Computed values

Crystal & Symmetry & Method & Result \\
\hline
Sn$_{3}$Si$_{2}$Ge$_{5}$ & R3m, rhombohedral & GFN1-xTB (tight binding) & unit cell volume (hexagonal axes, 30 atoms) 780.3 Å³; volume per atom 26.01 Å³ \\
Na$_{2}$Ga$_{2}$GeS$_{6}$ & Fdd2, orthorhombic & BLYP & unit cell volume 2299 Å³; number of atoms in the cell 88 \\
TiReAl & I4mm, tetragonal & PBEsol & unit cell volume 89.52 Å³; number of atoms in the cell 6; volume per atom 14.92 Å³ \\
Zr6FeCo5 & Cmmm & EAM (force field) & unit cell volume 383.8 Å³; number of atoms in the cell 24; volume per atom 15.99 Å³ \\